Simulation summary

r2SCAN gives rhombohedral Rh2(SO4)3 (R-3, no. 148) a gap slope with pressure of 32.8 meV/GPa, a theoretical gap slope with log volume of -2.44 eV, a theoretical least direct gap slope with log volume of -2.50 eV and a hydrostatic bulk modulus of 74.3 GPa.